Calculated properties

formula	symmetry	theory	remark	result
SnIBr (tin(II) bromide iodide)	No. 62	DFT (r2SCAN)	-	magnetic moment per formula unit 0.00 μB
β-potassium tetrafluoroargentate(II)	-	DFT (r2SCAN)	the magnetic order is undecided	magnetic moment 1.00 μB/formula unit